* Y3Zn [P4/mmm], Ga substituting for Zn, 1 in 8: DFT (r2SCAN) substitution energy E<sub>sub</sub> -0.62 eV